DFT results

When Zr6N (space group P-31m) is calculated with r2SCAN, the a-axis resistivity at 300 K is 97 uOhm cm and the ρc(300 K) is 78 uOhm cm.

We ran r2SCAN on Pd5InS (space group P4/mmm) and found that its a-axis resistivity at 300 K is 46 uOhm cm and its ρc(300 K) is 33 uOhm cm.

We ran r2SCAN on ZrSiTe (space group P4/nmm) and found that its a-axis resistivity at 300 K is 13 uOhm cm and its ρc(300 K) is 160 uOhm cm.